First-principles data

According to derived from G₀W₀@HSE06, TlCd5O(OH)6F5 [P1, #1] has a G0W0 correction to the HSE06 band gap of 1.20 eV.